DFT results

Ag2BeSnTe4 [I-42m] | Boltzmann equation in r2SCAN | share of the lattice thermal conductivity that is tunnelling between modes in r2SCAN at 300 K 3.67 % | mean width of the phonons, as a share of their frequency, in r2SCAN at 300 K 2.8 %